Computed values

Task: estimate the GGA-PBEsol result for Co8GeSi3 (space group #6).
Answer: volume of the unit cell 125.5 Å³, number of formula units Z 1 and volume per atom 10.46 Å³

Q: What does AM05 give for wurtzite-stannite CdCu2SiS4?
A: The unit cell volume (Z = 2) is 304.3 Å³ and the volume per atom is 19.02 Å³.

Q: What does r²SCAN give for VMo2Mn5B2 (space group P4/mbm)?
A: The unit cell volume (20 atoms) is 226.0 Å³ and the volume per atom is 11.30 Å³.

Task: estimate the vdW-DF-cx result for CdHg3Se4 (space group Pm-3m).
Answer: cell volume V 188.4 Å³ and number of atoms in the cell 8

Task: estimate the MACE-MPA-0 (machine-learned potential) result for AgAu4 (space group #166).
Answer: unit cell volume (hexagonal axes) 270.4 Å³ and number of atoms in the cell 15

Q: What does BEEF-vdW give for ZnBa2SeO6 (space group #225)?
A: The unit cell volume (40 atoms) is 532.5 Å³.

Task: estimate the SevenNet-l3i5 (machine-learned potential) result for Na2CuAs (space group Cmcm).
Answer: unit cell volume 341.2 Å³ and number of formula units Z 4

Q: What does r²SCAN give for La2MgSn2 (space group P4/mbm)?
A: The unit cell volume (10 atoms) is 303.6 Å³.

Q: What does LDA give for MnCuIn2S4 (space group #38)?
A: The unit cell volume is 340.4 Å³ and the number of atoms in the cell is 16.

Q: What does GGA-PBE give for MoMn2P12 (space group C2/c)?
A: The conventional cell volume (Z = 4) is 873.0 Å³.

Q: What does GGA-PBE give for ZnHg4Te5 (space group #119)?
A: The conventional cell volume is 708.9 Å³ and the number of formula units Z is 2.

Q: What does SevenNet-0 (machine-learned potential) give for CrZnO3 (space group #148)?
A: The unit cell volume (hexagonal axes, 30 atoms) is 312.3 Å³ and the volume per atom is 10.41 Å³.

Q: What does r2SCAN+rVV10 give for TlScTe2 (space group R-3m)?
A: The unit cell volume (hexagonal axes, 12 atoms) is 375.0 Å³.

Q: What does r2SCAN+rVV10 give for AlMg2CuTe4 (space group #121)?
A: The unit cell volume (16 atoms) is 481.6 Å³ and the volume per atom is 30.10 Å³.

Task: estimate the GGA-PBEsol result for Al4Pd5Y (space group #123).
Answer: unit cell volume (10 atoms) 152.4 Å³

Q: What does GGA-PBEsol give for TiPdP (space group P-62m)?
A: The cell volume V (9 atoms) is 126.3 Å³ and the volume per atom is 14.03 Å³.

Q: What does r²SCAN give for MgTiNb (space group P4/nmm)?
A: The cell volume V (6 atoms) is 115.4 Å³ and the volume per atom is 19.24 Å³.

Task: estimate the SCAN+rVV10 result for gamma-P3N5 (space group Imm2).
Answer: unit-cell volume (16 atoms) 147.0 Å³

Q: What does r²SCAN give for CuP3O8 (space group #12)?
A: The unit cell volume is 292.8 Å³, the number of atoms in the cell is 24 and the volume per atom is 12.20 Å³.

Task: estimate the LDA result for InTl (space group #227).
Answer: unit cell volume 838.3 Å³ and number of atoms in the cell 32

Task: estimate the r2SCAN+D3(BJ)-ATM result for Sn2BiNaO6 (space group #44).
Answer: cell volume (Z = 2) 253.5 Å³ and volume per atom 12.67 Å³

Task: estimate the r2SCAN+rVV10 result for Rb4OSe (space group #70).
Answer: volume of the unit cell 1615 Å³ and number of atoms in the cell 48

Q: What does LDA give for NiCl (space group #225) (remark: doubtful)?
A: The unit cell volume (8 atoms) is 106.3 Å³ and the volume per atom is 13.29 Å³.

Q: What does r2SCAN+rVV10+SOC give for NbTaC2 (space group #174)?
A: The cell volume V is 145.6 Å³, the number of formula units Z is 3 and the volume per atom is 12.13 Å³.